DFT results

Formula, Space group, Method, Calculated VBM–CBM gap [eV]
ScZrAs, P4/nmm, DFT-r2SCAN, 0.00
Gd5O4(TeO3)2I3, C2/m, DFT-HSE06, 3.55